Simulation summary

We ran HSE06 on RuPt in P4/mmm (fixed FePt cell) and found that its density of states within about 0.2 eV of the Fermi level is 1.013 states/eV per atom and its mean Fermi velocity is 6.055 10⁵ m/s.
We ran GAM on a slab model of the (100) surface of SrAu2Al2 (around 9 Å in thickness, indices relative to the ordered structure's axes) and found that its density of states within about 0.2 eV of the Fermi level is 0.624 states/eV per atom.